First-principles data

Formula, Symmetry, Functional, Remark, Result
TbIr2B2, No. 70, PET-OMat-S (machine-learned potential), -, cell volume (Z = 8) 592.1 Å³; volume per atom 14.80 Å³
BaCa2NP, P4/mmm, PET-OMAD-S (machine-learned potential), -, cell volume 119.8 Å³; number of formula units Z 1
GaRuO4, Cmmm, DFT (r2SCAN), -, cell volume (Z = 2) 125.0 Å³
HfZrV2Ge2, P4mm, vdW-DF2, -, cell volume 106.5 Å³; number of atoms in the cell 6
TiMoGe2Si2, No. 22, DFT (r2SCAN), -, cell volume (Z = 4) 350.4 Å³
KMg4Sb3, No. 166, DFT-PBEsol, -, cell volume (hexagonal axes) 717.8 Å³; number of atoms in the cell 24
Ge4SSeTe2, C2/m, MACE-MPA-0 (machine-learned potential), -, cell volume 385.7 Å³; number of atoms in the cell 16
PbCdSeTe, No. 160, DFT-PBEsol, -, "cell volume (hexagonal axes, Z = 3) 329.1 Å³; volume per atom 27.42 Å³"
fluorite-type platinum dialuminide, -, DFT (r2SCAN), -, cell volume 205.8 Å³; number of atoms in the cell 12
In3GaNSb3, No. 6, DFT (r2SCAN), -, cell volume 221.0 Å³; number of formula units Z 1; volume per atom 27.62 Å³
MoSiC2, R3m, DFT-PBE, -, "cell volume (hexagonal axes, Z = 3) 140.8 Å³"
Cd6S5Se, No. 156, DFT-PBEsol, -, cell volume 302.9 Å³; number of formula units Z 1
ScGaO3, R-3, r2SCAN+rVV10, -, cell volume (hexagonal axes) 316.9 Å³; number of formula units Z 6; volume per atom 10.56 Å³
Mg4STe3, No. 156, r2SCAN+D3(BJ), -, cell volume 241.8 Å³; number of formula units Z 1
HfZrMo2S4Se4, No. 12, GFN1-xTB (tight binding), doubtful: it relaxed to a cell whose proportions differ from the given one's by over 8%, cell volume (24 atoms) 512.9 Å³
Ag8Ga7AlO16, No. 12, r2SCANh, -, cell volume (64 atoms) 752.6 Å³